Simulation summary

- Li7RuRh (P3m1): r2SCAN meta-GGA magnetic moment 0.00 μB per formula unit
- tetragonal Al<sub>2</sub>SnTe<sub>4</sub> (#125): r²SCAN+rVV10 magnetic moment 0.00 μB per formula unit
- orthorhombic AgCrO<sub>2</sub> (silver chromium dioxide) (#63): r2SCAN meta-GGA magnetic moment 0.00 μB per formula unit
- LuVGe (I4/mmm): r2SCAN meta-GGA magnetic moment 0.00 μB per formula unit
- Sc2CuO4 (P4/ncc): DFT (PBEsol) (remark: not the ground state) magnetic moment 0.97 μB per formula unit
- triclinic FeTiO<sub>3</sub> (iron titanium trioxide) (#1): r²SCAN+U (remark: the magnetic order is undecided) magnetic moment 2.0 μB per formula unit
- monoclinic CsLiPuO<sub>3</sub> (#11): r2SCAN meta-GGA magnetic moment 4.00 μB per formula unit
- hexagonal LaCuIn (#189): r2SCAN meta-GGA magnetic moment 0.00 μB per formula unit